Calculated properties

Hg₄P₆N₁₂O (I-43m)
functional: PBEsol
unit-cell volume: 596.1 Å³
number of atoms in the cell: 46
volume per atom: 12.96 Å³